Simulation summary

[PBEsol+DMFT] SnNi₈Ge [No. 12], on the lattice of Pd8SnGe: electronic specific-heat coefficient γ = 83.55 mJ/(mol K²)
[PBEsol+DMFT] Al₆NbTa [No. 123]: electronic specific-heat coefficient γ = 15.848 mJ/(mol K²)